Calculated properties

With PET-OMat-S (machine-learned potential), we obtain for ZnCd4SeTe4 (space group Imm2) a unit cell volume (20 atoms) of 671.3 Å³ and a volume per atom of 33.57 Å³.

Calculations on MgZnO2 (space group P-3m1) with PET-OMat-S (machine-learned potential) yield a unit cell volume of 119.2 Å³ and a number of atoms in the cell of 12.